Crystal & Symmetry & Method & Average volume per atom [Å³/atom] \\
\hline
Hg$_2$SiO$_4$ & Fddd & r²SCAN+rVV10 & 14 \\